Formula; Space group; Theory; Result
Mg2Zn6SeS3Te4; Fmm2; DFT-PBEsol; "conventional cell volume 1581 Å³; number of atoms in the cell 64"
cubic CaSiO3 perovskite; Pm-3m; BLYP; conventional cell volume (Z = 1) 48.20 Å³
Lu3S4; C2/m, #12; DFT-r2SCAN; "conventional cell volume (14 atoms) 314.9 Å³; volume per atom 22.49 Å³"
CaF2·6H2O; R-3, #148; r2SCAN+D3; conventional cell volume (hexagonal axes, 63 atoms) 479.4 Å³
Sn2AsS; R-3m, #166; SCAN+rVV10; "conventional cell volume (hexagonal axes) 284.5 Å³; number of formula units Z 3"
NaLaS2; R-3m; LDA+U; "conventional cell volume (hexagonal axes) 286.6 Å³; number of atoms in the cell 12"
Cm4NiRh3; Pmm2, #25; DFT-r2SCAN; conventional cell volume (8 atoms) 170.7 Å³
cubic Laves phase SrPt2; -; DFT-PBE; "conventional cell volume 489.4 Å³; number of formula units Z 8"
Y3Sc3Ta2O14; C2, #5; DFT-PBEsol; "conventional cell volume 542.5 Å³; number of formula units Z 2"
Cd3ZnSe3Te; Pm, #6; r2SCAN+SOC; "conventional cell volume 229.9 Å³; number of atoms in the cell 8"
RuCo; P3m1, #156; DFT-PBEsol; "conventional cell volume (10 atoms) 119.8 Å³; volume per atom 11.98 Å³"
TaW3C4; P63/mmc, #194; DFT-r2SCAN; "conventional cell volume (16 atoms) 171.0 Å³; volume per atom 10.69 Å³"
MgTaRu2; Fm-3m, #225; DFT-r2SCAN; conventional cell volume (16 atoms) 241.1 Å³
Hf; Cmcm, #63; DFT-r2SCAN; conventional cell volume (8 atoms) 177.5 Å³
Pb7SSe5Te; R3m, #160; DFT-r2SCAN; conventional cell volume (hexagonal axes, Z = 3) 1251 Å³
CaNiPdAl5; Imm2, #44; DFT-r2SCAN; conventional cell volume (16 atoms) 278.7 Å³
Ta2Nb2Ru; I4/mmm, #139; DFT-HSE06; "conventional cell volume 168.5 Å³; number of atoms in the cell 10; volume per atom 16.85 Å³"
BaCr2VO6; C2/m, #12; r2SCAN+U; "conventional cell volume 494.8 Å³; number of atoms in the cell 40; volume per atom 12.37 Å³"
LuSeH; P-6m2; SCAN; conventional cell volume (Z = 1) 45.89 Å³
c-In2O3; -; DFT-PBE; conventional cell volume (Z = 16) 1083 Å³
CaPuCl6; R-3, #148; r2SCAN+rVV10; "conventional cell volume (hexagonal axes) 671.5 Å³; number of atoms in the cell 24; volume per atom 27.98 Å³"
VFeCoSi; F-43m, #216; DFT-PBEsol; "conventional cell volume (Z = 4) 174.3 Å³; volume per atom 10.90 Å³"
CdZn2STe2; Imm2; DFT-r2SCAN; "conventional cell volume (12 atoms) 328.5 Å³; volume per atom 27.37 Å³"
Al3SbAs2; Cm, #8; DFT-PBE; "conventional cell volume 307.3 Å³; number of atoms in the cell 12"
CoPt3Si8; Pm-3m; SOGGA; conventional cell volume (Z = 1) 177.8 Å³
BaSrCdLaTe4; P2/m, #10; DFT-PBEsol; conventional cell volume (8 atoms) 276.3 Å³
W6B3C; Amm2, #38; DFT-r2SCAN; "conventional cell volume 228.6 Å³; number of atoms in the cell 20; volume per atom 11.43 Å³"
GeSbAsO6; P312, #149; r2SCAN+rVV10; "conventional cell volume (Z = 1) 102.4 Å³; volume per atom 11.38 Å³"
MgO; F-43m; DFT-r2SCAN; conventional cell volume (Z = 4) 94.70 Å³
CsCo2VS6; Cm, #8; DFT-r2SCAN; conventional cell volume (Z = 2) 469.4 Å³
Pb4Zn4Se7Te; P3m1, #156; BLYP; conventional cell volume (16 atoms) 528.1 Å³
beta-Sn3N4; P63/m; DFT-PBE; "conventional cell volume 240.3 Å³; number of formula units Z 2; volume per atom 17.16 Å³"